[r2SCAN] Hf4AuInC2 (P-6m2): free-carrier plasma energy without interband screening = 4.04 eV, lowest principal unscreened plasma frequency = 2.24 eV, first (lowest) plasmon energy = 14.81 eV, percentage of solar radiation absorbed by an opaque slab = 47 %, VLT (10 nm film) = 32 %, spectral extent of optical hyperbolicity = 0.00 eV
[r2SCAN] Fe5Co3 (P4/mmm): free-carrier plasma energy without interband screening = 6.70 eV, lowest principal unscreened plasma frequency = 6.53 eV, first (lowest) plasmon energy = 6.91 eV, Q_LSP (−ε′/ε″) at 633 nm = 0.10, percentage of solar radiation absorbed by an opaque slab = 38 %, VLT (10 nm film) = 26 %
[r2SCAN] Fe2 Mn1 (Cmcm, No. 63): free-carrier plasma energy without interband screening = 5.96 eV, lowest principal unscreened plasma frequency = 5.58 eV, first (lowest) plasmon energy = 15.11 eV, Q_LSP (−ε′/ε″) at 633 nm = 0.07, percentage of solar radiation absorbed by an opaque slab = 39 %, VLT (10 nm film) = 26 %
[r2SCAN] NbCoGa (P63/mmc): free-carrier plasma energy without interband screening = 3.79 eV, first (lowest) plasmon energy = 19.57 eV, Q_LSP (−ε′/ε″) at 633 nm = 0.03, percentage of solar radiation absorbed by an opaque slab = 40 %, VLT (10 nm film) = 18 %, mean ε2 over 800–2500 nm (interband only, no Drude term) = 39
[r2SCAN] Au1 Cu6 Zn5 (Immm, No. 71): free-carrier plasma energy without interband screening = 7.97 eV, lowest principal unscreened plasma frequency = 7.49 eV, first (lowest) plasmon energy = 12.74 eV, Q_LSP (−ε′/ε″) at 633 nm = 5.9, percentage of solar radiation absorbed by an opaque slab = 17 %, VLT (10 nm film) = 56 %
[r2SCAN] Mo3 Ti3 V2 (Immm, No. 71): free-carrier plasma energy without interband screening = 4.94 eV, lowest principal unscreened plasma frequency = 4.18 eV, first (lowest) plasmon energy = 10.79 eV, Q_LSP (−ε′/ε″) at 633 nm = 0.06, percentage of solar radiation absorbed by an opaque slab = 34 %, VLT (10 nm film) = 17 %
[r2SCAN] Sc8 Se3 Si1 Te4 (R-3m, No. 166): free-carrier plasma energy without interband screening = 2.96 eV, lowest principal unscreened plasma frequency = 2.15 eV, first (lowest) plasmon energy = 17.26 eV, percentage of solar radiation absorbed by an opaque slab = 58 %, VLT (10 nm film) = 48 %, spectral extent of optical hyperbolicity = 0.43 eV
[r2SCAN] Ga2 Ni6 Zr3 (Im-3m, No. 229): free-carrier plasma energy without interband screening = 2.46 eV, first (lowest) plasmon energy = 15.79 eV, Q_LSP (−ε′/ε″) at 633 nm = 0.34, percentage of solar radiation absorbed by an opaque slab = 38 %, VLT (10 nm film) = 19 %, mean ε2 over 800–2500 nm (interband only, no Drude term) = 46
[r2SCAN] Ag3 Al2 La1 (P6/mmm, No. 191): free-carrier plasma energy without interband screening = 4.49 eV, lowest principal unscreened plasma frequency = 4.04 eV, first (lowest) plasmon energy = 10.47 eV, Q_LSP (−ε′/ε″) at 633 nm = 0.35, percentage of solar radiation absorbed by an opaque slab = 39 %, VLT (10 nm film) = 32 %
[r²SCAN+rVV10] As1 Ba1 Bi1 Cu1 (P4/nmm, No. 129): free-carrier plasma energy without interband screening = 5.52 eV, lowest principal unscreened plasma frequency = 0.80 eV, first (lowest) plasmon energy = 2.38 eV, width Δ(ħω) of the transparency band above the plasmon = 0.00 eV, percentage of solar radiation absorbed by an opaque slab = 43 %
[r2SCAN] Ir2 La5 Zn5 (C2/m, No. 12): free-carrier plasma energy without interband screening = 2.70 eV, lowest principal unscreened plasma frequency = 2.47 eV, first (lowest) plasmon energy = 12.03 eV, Q_LSP (−ε′/ε″) at 633 nm = 0.38, percentage of solar radiation absorbed by an opaque slab = 39 %, VLT (10 nm film) = 36 %
[r2SCAN] YPd2Bi (Pmmn): free-carrier plasma energy without interband screening = 2.30 eV, lowest principal unscreened plasma frequency = 2.02 eV, first (lowest) plasmon energy = 11.99 eV, Q_LSP (−ε′/ε″) at 633 nm = 0.24, percentage of solar radiation absorbed by an opaque slab = 46 %, VLT (10 nm film) = 32 %